DFT results

LaCo$_{4}$B$_{4}$ (P4$_{2}$/n) | r²SCAN | Poisson ratio: 0.27 | density: 7.33 g/cm³ | hydrostatic bulk modulus: 216 GPa | universal anisotropy index: 0.21